Formula, Space group, Case, Functional, Remark, Result
HfTaSnSe6, "P3m1, No. 156", "vanadium incorporated on the Ta sublattice, 1 out of 4", BEEF-vdW, -, net spin moment of the cell 2.724 μB; largest spin moment on one atom 1.953 μB
ceria (CeO2), Fm-3m, "K substituting for Ce, 1 in 8", PBEsol, -, net spin moment of the cell 3 μB; largest spin moment on one atom 0.209 μB
CsCoC4O4, I-4, "neutral Co vacancy, 40-atom cell", PBEsol+U, -, net spin moment of the cell 1 μB; largest spin moment on one atom 0.033 μB
K2PdF3Cl, "Amm2, No. 38", "Cu incorporated on the Pd sublattice, 1 out of 4", WC, -, net spin moment of the cell 1 μB; largest spin moment on one atom 0.576 μB
K2CdN12, C2/m, "neutral K vacancy, 45-atom cell", PBEsol, doubtful, net spin moment of the cell 1 μB
γ-Ni, -, "substitutional W, 6.25% W substitution", PBEsol, doubtful, net spin moment of the cell 4.56 μB
Cu2AlBSe4, "I-4, No. 82", "Ni incorporated on the B sublattice, 1 out of 4", r2SCAN, -, net spin moment of the cell 3 μB; largest spin moment on one atom 1.314 μB
In3Ga3Al2P8, P-4, "neutral P-on-Ga antisite (site 2 of 2), 32-atom cell", AM05, doubtful, net spin moment of the cell 0.182 μB; largest spin moment on one atom 0.030 μB
InGaAl4Sb6, "Pm, No. 6", "neutral vacancy on the Ga sublattice, 48-atom supercell", LDA, doubtful, net spin moment of the cell 0.000 μB; largest spin moment on one atom 0.000 μB
15R-SiC, R3m, "Mn substituting for Si (site 2 of 5), 1 in 20", LDA, -, net spin moment of the cell 3.005 μB; largest spin moment on one atom 2.633 μB
zinc-blende GaAs, F-43m, "Sb substituting for Ga, 12.5% Sb", HSE06, doubtful, net spin moment of the cell 0.250 μB; largest spin moment on one atom 0.016 μB